## TlBS2 [R-3m]
r2SCAN results
frequency of the strongest IR mode: 570 cm⁻¹
infrared intensity IIR of the strongest IR-active phonon: 369 km/mol
sum of IR intensities: 1582 km/mol
frequency of the highest polar LO mode: 744 cm⁻¹

## Y₂GeO₇C [P1̄]
r2SCAN results
frequency of the strongest IR mode: 1427 cm⁻¹
infrared intensity IIR of the strongest IR-active phonon: 1725 km/mol
sum of IR intensities: 9000 km/mol
frequency of the highest polar LO mode: 1520 cm⁻¹

## CuAgBaS₂ [Cmme]
r2SCAN results
frequency of the strongest IR mode: 110 cm⁻¹
infrared intensity IIR of the strongest IR-active phonon: 383 km/mol
sum of IR intensities: 1277 km/mol
frequency of the highest polar LO mode: 385 cm⁻¹

## K₂B₂S₇ [C2/c]
r2SCAN results
frequency of the strongest IR mode: 639 cm⁻¹
infrared intensity IIR of the strongest IR-active phonon: 670 km/mol
sum of IR intensities: 1528 km/mol
frequency of the highest polar LO mode: 749 cm⁻¹

## MnCa₂SbO₆ [P2₁/m]
r2SCAN+U and HSE06 results
frequency of the strongest IR mode: 625 cm⁻¹
infrared intensity IIR of the strongest IR-active phonon: 1098 km/mol
sum of IR intensities: 8499 km/mol
frequency of the highest polar LO mode: 766 cm⁻¹

## YSnF7 [P21]
r2SCAN results
frequency of the strongest IR mode: 563 cm⁻¹
infrared intensity IIR of the strongest IR-active phonon: 372 km/mol
sum of IR intensities: 2581 km/mol
frequency of the highest polar LO mode: 646 cm⁻¹

## TbCsS₂ [P6₃/mmc]
r2SCAN+rVV10 and r2SCAN results
frequency of the strongest IR mode: 174 cm⁻¹
infrared intensity IIR of the strongest IR-active phonon: 1111 km/mol
sum of IR intensities: 1443 km/mol
frequency of the highest polar LO mode: 292 cm⁻¹

## α-aluminum phosphate
r2SCAN results
frequency of the strongest IR mode: 1098 cm⁻¹
infrared intensity IIR of the strongest IR-active phonon: 1569 km/mol
sum of IR intensities: 4490 km/mol
frequency of the highest polar LO mode: 1245 cm⁻¹

## SrB₂S₄ [P2₁/c]
r2SCAN results
frequency of the strongest IR mode: 585 cm⁻¹
infrared intensity IIR of the strongest IR-active phonon: 682 km/mol
sum of IR intensities: 2673 km/mol
frequency of the highest polar LO mode: 791 cm⁻¹

## strontium cobalt vanadate (SrCo₂V₂O₈) [I4₁cd]
r2SCAN+U and HSE06 results
frequency of the strongest IR mode: 764 cm⁻¹
infrared intensity IIR of the strongest IR-active phonon: 4395 km/mol
sum of IR intensities: 10220 km/mol
frequency of the highest polar LO mode: 919 cm⁻¹

## WNa₅O₄N [Cmc2₁]
r2SCAN results
frequency of the strongest IR mode: 545 cm⁻¹
infrared intensity IIR of the strongest IR-active phonon: 784 km/mol
sum of IR intensities: 5166 km/mol
frequency of the highest polar LO mode: 971 cm⁻¹

## CuHgSI [Pna21]
r2SCAN+rVV10 and r2SCAN results
frequency of the strongest IR mode: 330 cm⁻¹
infrared intensity IIR of the strongest IR-active phonon: 140 km/mol
sum of IR intensities: 356 km/mol
frequency of the highest polar LO mode: 352 cm⁻¹

## SnSiSe4 [P-42c]
r2SCAN+rVV10 and r2SCAN results
frequency of the strongest IR mode: 396 cm⁻¹
infrared intensity IIR of the strongest IR-active phonon: 537 km/mol
sum of IR intensities: 1524 km/mol
frequency of the highest polar LO mode: 467 cm⁻¹

## IrNa₂Rb₂O₄ [P2₁/c]
r2SCAN and HSE06 results
frequency of the strongest IR mode: 604 cm⁻¹
infrared intensity IIR of the strongest IR-active phonon: 1099 km/mol
sum of IR intensities: 3631 km/mol
frequency of the highest polar LO mode: 710 cm⁻¹

## In₂MgCu₂S₅ [Cm]
r2SCAN results
frequency of the strongest IR mode: 311 cm⁻¹
infrared intensity IIR of the strongest IR-active phonon: 343 km/mol
sum of IR intensities: 2676 km/mol
frequency of the highest polar LO mode: 397 cm⁻¹

## CsSb₂F₇ [C2/c]
r2SCAN results
frequency of the strongest IR mode: 516 cm⁻¹
infrared intensity IIR of the strongest IR-active phonon: 415 km/mol
sum of IR intensities: 2728 km/mol
frequency of the highest polar LO mode: 570 cm⁻¹

## GaCdAsS [R3m]
r2SCAN results
frequency of the strongest IR mode: 312 cm⁻¹
infrared intensity IIR of the strongest IR-active phonon: 394 km/mol
sum of IR intensities: 1140 km/mol
frequency of the highest polar LO mode: 355 cm⁻¹

## GeV₃O₉ [Cc]
r2SCAN+U and HSE06 results
frequency of the strongest IR mode: 853 cm⁻¹
infrared intensity IIR of the strongest IR-active phonon: 3008 km/mol
sum of IR intensities: 18039 km/mol
frequency of the highest polar LO mode: 1020 cm⁻¹

## Ba₂HoB₂O₆Cl [P2₁/m]
r2SCAN results
frequency of the strongest IR mode: 1183 cm⁻¹
infrared intensity IIR of the strongest IR-active phonon: 1993 km/mol
sum of IR intensities: 8619 km/mol
frequency of the highest polar LO mode: 1401 cm⁻¹

## Dy2Mo2O7 [I41/a]
r2SCAN+U and HSE06 results
frequency of the strongest IR mode: 380 cm⁻¹
infrared intensity IIR of the strongest IR-active phonon: 2969 km/mol
sum of IR intensities: 12850 km/mol
frequency of the highest polar LO mode: 684 cm⁻¹

## BeCdO₂ [Pna2₁]
r2SCAN results
frequency of the strongest IR mode: 715 cm⁻¹
infrared intensity IIR of the strongest IR-active phonon: 584 km/mol
sum of IR intensities: 2913 km/mol
frequency of the highest polar LO mode: 863 cm⁻¹

## TaMgBaN₃ [Cmcm]
r2SCAN results
frequency of the strongest IR mode: 366 cm⁻¹
infrared intensity IIR of the strongest IR-active phonon: 2796 km/mol
sum of IR intensities: 8874 km/mol
frequency of the highest polar LO mode: 858 cm⁻¹

## Na3As-type rubidium antimonide
r2SCAN+rVV10 and r2SCAN results
frequency of the strongest IR mode: 97 cm⁻¹
infrared intensity IIR of the strongest IR-active phonon: 82.8 km/mol
sum of IR intensities: 254 km/mol
frequency of the highest polar LO mode: 109 cm⁻¹

## RhPtCa₂O₆ [C2/m]
PBEsol+U results
frequency of the strongest IR mode: 507 cm⁻¹
infrared intensity IIR of the strongest IR-active phonon: 1985 km/mol
sum of IR intensities: 7827 km/mol
frequency of the highest polar LO mode: 683 cm⁻¹

## Ge2Se3S [Cm]
r2SCAN+rVV10 and r2SCAN results
frequency of the strongest IR mode: 244 cm⁻¹
infrared intensity IIR of the strongest IR-active phonon: 468 km/mol
sum of IR intensities: 1162 km/mol
frequency of the highest polar LO mode: 415 cm⁻¹

## IrAg₃F₇ [Cm]
PBEsol+U results
frequency of the strongest IR mode: 538 cm⁻¹
infrared intensity IIR of the strongest IR-active phonon: 455 km/mol
sum of IR intensities: 2015 km/mol
frequency of the highest polar LO mode: 581 cm⁻¹

## KNdTe2 [R-3m]
r2SCAN+rVV10 and r2SCAN results
frequency of the strongest IR mode: 113 cm⁻¹
infrared intensity IIR of the strongest IR-active phonon: 454 km/mol
sum of IR intensities: 726 km/mol
frequency of the highest polar LO mode: 168 cm⁻¹

## Li₁₀N₃Br [P6̄m2]
r2SCAN results
frequency of the strongest IR mode: 460 cm⁻¹
infrared intensity IIR of the strongest IR-active phonon: 2093 km/mol
sum of IR intensities: 6939 km/mol
frequency of the highest polar LO mode: 749 cm⁻¹